First-principles data

1. tetragonal Al2CuAg3(110) (#99), 4.3 Å thick film: r2SCAN E_vac − EF 4.25 eV
2. tetragonal In5CoSm(112) (#123), terminated by 2 In, with SmCoIn beneath: r2SCAN E_vac − EF 4.15 eV
3. hexagonal Al3RhNb2(10-11) (#194), terminated by 2 Al, with Rh beneath: r2SCAN E_vac − EF 4.67 eV
4. orthorhombic Pb2Pd3Sb(310) (#36): r2SCAN+rVV10 E_vac − EF 4.23 eV